Computed values

Crystal	Space group	Functional	Result
tetragonal Sn3SiO8	#121	DFT-r2SCAN	volume of the conventional unit cell 252.6 Å³; number of formula units Z 2
monoclinic In4As3Sb	#8	DFT-PBEsol	volume of the conventional unit cell 476.6 Å³; number of formula units Z 2
rhombohedral InAlO3	#161	MACE-MPA-0 (machine-learned potential)	volume of the conventional unit cell (hexagonal axes) 316.6 Å³; number of formula units Z 6
Cr3Si-type Nb3Al	-	DFT-PBE	volume of the conventional unit cell (Z = 2) 140.1 Å³
tetragonal ZrSnPo	#129	DFT-r2SCAN	volume of the conventional unit cell (Z = 2) 155.5 Å³
rhombohedral GeSb2Te4	#166	DFT-PBEsol	volume of the conventional unit cell (hexagonal axes) 606.1 Å³; number of formula units Z 3; volume per atom 28.86 Å³
BaInI2F	P4/nmm	optB86b-vdW	volume of the conventional unit cell (Z = 2) 328.3 Å³
tetragonal K2SrTc2O5F2	#139	DFT-HSE06	volume of the conventional unit cell (24 atoms) 331.7 Å³; volume per atom 13.82 Å³
hexagonal Sc2BiAlO6	#187	DFT-PBEsol	volume of the conventional unit cell (Z = 1) 127.8 Å³; volume per atom 12.78 Å³
SrLuAgS3	Cmcm	DFT-r2SCAN	volume of the conventional unit cell (Z = 4) 537.8 Å³; volume per atom 22.41 Å³
orthorhombic Ca6Au5Bi	#65	DFT-r2SCAN	volume of the conventional unit cell (24 atoms) 592.3 Å³
orthorhombic Mg2SnO4	#36	rigid-ion Morse (force field)	volume of the conventional unit cell (28 atoms) 302.0 Å³
BaPdS2	Cmcm	HSE06+D3	volume of the conventional unit cell 388.8 Å³; number of formula units Z 4
Zr3Hg2N2	R-3m	DFT-r2SCAN	volume of the conventional unit cell (hexagonal axes, Z = 3) 343.1 Å³
hexagonal SiC	#194	PBE+D3(BJ)	volume of the conventional unit cell (4 atoms) 63.20 Å³
hexagonal Ba3PBi	#194	DFT-PBE	volume of the conventional unit cell (10 atoms) 427.0 Å³
sillenite-type Bi12GeO20	-	DFT-r2SCAN	volume of the conventional unit cell 1059 Å³; number of formula units Z 2
triclinic SnPbC2Si8	#1	DFT-r2SCAN	volume of the conventional unit cell (Z = 1) 219.9 Å³
orthorhombic MgIr3	#44	DFT-PBEsol	volume of the conventional unit cell 114.0 Å³; number of formula units Z 2
tetragonal Zr2N2O	#139	PBEsol+U	volume of the conventional unit cell (10 atoms) 175.6 Å³
monoclinic Hf3Zn2Ga4	#12	DFT-r2SCAN	volume of the conventional unit cell (Z = 2) 300.2 Å³
rhombohedral Ga5Ge2Bi	#166	DFT-r2SCAN	volume of the conventional unit cell (hexagonal axes, Z = 30) 6096 Å³
monoclinic Pb3TiO5	#4	DFT-r2SCAN	volume of the conventional unit cell 325.1 Å³; number of formula units Z 2
CaGe4O9	C2	DFT-r2SCAN	volume of the conventional unit cell (28 atoms) 339.4 Å³
orthorhombic LiSi2N3	#36	PET-OMAD-S (machine-learned potential)	volume of the conventional unit cell 233.9 Å³; number of formula units Z 4
orthorhombic Y2Se3	#70	PET-OMAD-S (machine-learned potential)	volume of the conventional unit cell 2227 Å³; number of atoms in the cell 80; volume per atom 27.83 Å³
GaAl	R-3m	PET-OMAD-S (machine-learned potential)	volume of the conventional unit cell (hexagonal axes) 100.0 Å³; number of formula units Z 3; volume per atom 16.67 Å³
Li2PdZnGa2	P-3m1	DFT-r2SCAN	volume of the conventional unit cell (Z = 1) 83.70 Å³
tetragonal LiInO2	#141	DFT-PBEsol	volume of the conventional unit cell (16 atoms) 174.5 Å³; volume per atom 10.91 Å³
cubic Ni3Al	#225	DFT-HSE06	volume of the conventional unit cell 175.9 Å³; number of atoms in the cell 16; volume per atom 10.99 Å³
CaB2O4-I	-	r2SCAN0	volume of the conventional unit cell 304.4 Å³; number of formula units Z 4
rhombohedral Ti3In2N	#160	DFT-r2SCAN	volume of the conventional unit cell (hexagonal axes) 297.4 Å³; number of formula units Z 3